Sc2GeTe (P63/mmc) | DFT-HSE06 | computed Eg (with SOC): 0.00 eV
hexagonal FrHgAs (P6_3/mmc, no. 194) | DFT-HSE06 | computed Eg (with SOC): 0.22 eV
Pt8CuGa2 (C2/m) | DFT-r2SCAN | computed Eg (with SOC): 0.00 eV
orthorhombic YAuTe2 (Amm2, no. 38) | DFT-HSE06 | computed Eg (with SOC): 0.00 eV
monoclinic BiSbAs (Cm, no. 8) | DFT-HSE06 | computed Eg (with SOC): 0.00 eV
Sr0.75Ba0.25Bi2Ta2O9 (I4/mmm, no. 139), statistically disordered mixed crystal | DFT-HSE06 (remark: The cell didn't keep the structure that is given, since the atoms of one kind of site moved 0.44 Å together, so its values are those of a distorted form) | computed Eg (with SOC): 3.34 eV | computed min. direct gap: 4.20 eV
Cs2Ce2PuSe6 (C2/m) | r²SCAN+rVV10 | computed Eg (with SOC): 0.00 eV
tetragonal YOsPO (P4/nmm, no. 129) | DFT-r2SCAN | computed Eg (with SOC): 0.00 eV
orthorhombic Hf5Ga (Cmmm, no. 65) | DFT-r2SCAN | computed Eg (with SOC): 0.00 eV
tetragonal Sc2Ir3ZnSi4 (P-4m2, no. 115) | DFT-r2SCAN | computed Eg (with SOC): 0.00 eV
tetragonal Au4GaGe (P4/mmm, no. 123) | DFT-r2SCAN | computed Eg (with SOC): 0.00 eV
orthorhombic TiTa4W3 (Pmmm, no. 47) | DFT-r2SCAN | computed Eg (with SOC): 0.00 eV